Simulation summary

Na2FeInO4 (P2/m) by r2SCAN+U → m*_DOS (electrons) 7.1 m₀, Nc at 300 K 4.8e+20 cm⁻³, splitting between the lowest CB and the next like-spin CB 0.40 eV, hole effective mass mp* 1.9 m₀, hole density-of-states effective mass 6.3 m₀, effective DOS Nv (T = 300 K) 4e+20 cm⁻³
MgZnSi (P-62m) by r2SCAN meta-GGA → electronic DOS in a window of about ±0.2 eV centered on the Fermi energy 0.264 states/eV per atom
LiCuGe2Te3 (Cm) by HSEsol → net magnetic moment μ 0.00 μB/atom
Ga2K3O12P3 (No. 33) by r2SCAN meta-GGA → ⟨q_Bader⟩(K) 0.89 e, ⟨q_Bader⟩(Ga) 2.04 e, ⟨q_Bader⟩(P) 3.87 e, ⟨q_Bader⟩(O) -1.53 e
hexagonal boron nitride, vacancy–nitrogen complex (V(B)–N(B)) by HSE06 hybrid DFT (remark: another spin is within 0.1 eV) → net spin moment at charge -1 0 Bohr magnetons
Sc2Pd3PtGa2 (Pmc21), (113) surface by r2SCAN meta-GGA → specific surface energy 1.42 J/m²
CoFe6Mn (No. 166), interstitial fluorine (F(i)) by r2SCAN meta-GGA → partial atomic volume of a single added F atom 13.9 Å^3, net cell magnetic moment change ΔM for one added F atom 2.2 Bohr magnetons
Al2Ba2S5 (No. 15) by r2SCAN+rVV10 → atomic volume 25.6 Å3/atom